Calculated properties

GdN (gadolinium mononitride) in Fm-3m by optB88-vdW → net moment 7.0 μB/formula unit
YAgTe<sub>2</sub> in P3m1 by r2SCAN → magnetic moment 0.00 μB/formula unit
LuIr<sub>2</sub>BeB in P4/nmm by r2SCAN → magnetic moment per formula unit 0.00 μB
Ti<sub>3</sub>Cu<sub>4</sub> in I4/mmm by SOGGA → magnetic moment 0.36 μB per formula unit
TlYTe<sub>4</sub> in P4/nbm by r2SCAN → net magnetic moment 0.00 μB/formula unit
C<sub>2</sub>N<sub>2</sub>SeS<sub>2</sub> in Pnma by r2SCAN+D4 → magnetic moment 0.00 μB/formula unit
CaMnSiO4 in Pnma by PBE+U → total spin moment 0.00 μB/formula unit
Ba<sub>2</sub>Pt in R-3m by r2SCAN+rVV10 → magnetic moment per formula unit 0.00 μB
CaLuC4 in No. 12 by r2SCAN → magnetic moment 0.00 μB per formula unit
Tl3InS4 in P-3m1 by r2SCAN+rVV10 → total magnetic moment per formula unit 0.00 μB
Ca<sub>16</sub>SnV<sub>15</sub>O<sub>48</sub> in P-1 by r2SCAN+U (remark: the magnetic order is undecided) → net magnetic moment 15.00 μB per formula unit
Ta<sub>2</sub>Se in P4/nmm by r2SCAN+rVV10 → net moment 0.00 μB/formula unit